First-principles data

(ClF2)(BF4) in Amm2 was studied in the Bethe-Salpeter equation for an X-ray absorption spectrum (on r2SCAN's bands), where its cross-section at the first peak of the Cl K edge by the Bethe-Salpeter equation equals 1.04 Mb.